Calculated properties

Cu13P2 (space group P-1) / r²SCAN / unit cell volume: 178.7 Å³ / number of formula units Z: 1
vacancy-ordered double perovskite Cs2PtCl6 (space group Fm-3m) / PET-MAD-S 1.6 (machine-learned potential) / unit cell volume (36 atoms): 1105 Å³